Simulation summary

r2SCAN+rVV10 run on trigonal PtSeS (space group P3m1), 600 K finished: median group velocity vg of the heat carriers in the direction of maximum thermal conductivity = 2.4 km s⁻¹, median phonon scattering time for heat-carrying modes in the direction of best heat conduction = 16 ps
r2SCAN run on orthorhombic Sn3IrLa (space group Pmn2_1) finished: absorption cross section per particle volume (C_abs/V) for a small sphere immersed in water, 400 to 700 nm = 12 μm²/μm³, absorption cross section per particle volume (C_abs/V) for a small sphere immersed in water, 700 to 1350 nm = 4.9 μm²/μm³
r2SCAN+rVV10 run on CsPdS (space group C2/m) finished: reflectivity (450 nm) = 14 %, reflectivity (550 nm) = 19 %, reflectivity (633 nm) = 34 %, reflectivity (650 nm) = 36 %
r2SCAN+rVV10 run on Im-3m Li(100) on P42/mnm IrO2(110) finished: work of separation = 3.64 J m⁻², minimum interfacial distance = 1.80 angstrom, contact potential difference Φ(Li) − Φ(IrO2) = -3.04 eV
PBEsol run on Zn2SSe (space group P3m1), +0.5% biaxial strain in the (0001) plane finished: volume per atom = 20.9 Å^3/atom
r2SCAN+rVV10 with HSE06 band edges run on orthorhombic In2SrSe4 (space group Fddd), Se_{i}, under the most favorable growth conditions for the defect (remark: further charges may be stable) finished: defect formation energy ΔHD,q (q = +2, EF = EV) = -0.50 eV, defect formation energy ΔHD,q (q = +1, EF = EV) = 0.28 eV, defect formation energy ΔHD,q (q = 0, EF = EV) = 0.90 eV, defect formation energy ΔHD,q (q = -1, EF = EV) = 2.76 eV, defect formation energy ΔHD,q (q = -2, EF = EV) = 4.28 eV
r2SCAN+rVV10 run on V2PTe2 (space group R-3m) finished: E_exfol = 22.1 meV/Å^2, exfoliation energy per atom = 49 meV per atom, exfoliation energy relative to a lower-energy bulk stacking = 23.2 meV/Å^2, single-layer electronic density of states at the Fermi energy = 0.42 per eV per atom, work function of the layer = 5.19 eV
PBEsol run on hexagonal CoZr6Se2 (space group P-62m) finished: electrical resistivity at 300 K = 39.5 uOhm cm